First-principles data

PrAu₂Al₂ [P4/nmm, no. 129] | r2SCAN | unit-cell volume (Z = 2) 203.7 Å³
CsKGeO3 [C2/m] | r2SCAN | unit-cell volume (Z = 4) 470.4 Å³
Na₂AcIrO₆ [P2₁/c, no. 14] | r2SCAN | unit-cell volume 277.0 Å³ | number of atoms in the cell 20
Y3ScO6 [R3] | AM05 | unit-cell volume (hexagonal axes, Z = 3) 407.9 Å³ | volume per atom 13.60 Å³
In₂SnTe₅ [P1, no. 1] | optPBE-vdW | unit-cell volume (Z = 1) 322.1 Å³ | volume per atom 40.27 Å³
K₂FeCoSe₄ [C2, no. 5] | MACE-MPA-0 (machine-learned potential) | unit-cell volume (Z = 2) 429.8 Å³
Fe2OTe [P21/m] | PBE | unit-cell volume (Z = 2) 139.9 Å³
YCu₂P₂ [P4/nmm, no. 129] | PET-OMat-S (machine-learned potential) | unit-cell volume 157.4 Å³ | number of atoms in the cell 10
Si [I-43m] | r2SCAN | unit-cell volume 1018 Å³ | number of atoms in the cell 46
Sr2ScBiO6 [R-3] | PBEsol | unit-cell volume (hexagonal axes, Z = 3) 411.0 Å³
Mg₂As₂O₅ [C2/c, no. 15] | PBE | unit-cell volume (Z = 4) 638.6 Å³
HfSi2O6 [C2] | PET-OMAD-S (machine-learned potential) | unit-cell volume 279.5 Å³ | number of formula units Z 2
La₃Pt₂Cu₄ [C2/m, no. 12] | WC | unit-cell volume (Z = 2) 371.0 Å³
Zn₂Mg₂SeTe₃ [R3m, no. 160] | vdW-DF-cx | unit-cell volume (hexagonal axes, 24 atoms) 723.5 Å³ | volume per atom 30.15 Å³
HfZr₄N₅ [Immm, no. 71] | PBEsol | unit-cell volume 234.1 Å³ | number of atoms in the cell 20 | volume per atom 11.70 Å³
Ag8SnSe6 [Pmn21] | PET-OMAD-S (machine-learned potential) | unit-cell volume 661.1 Å³ | number of atoms in the cell 30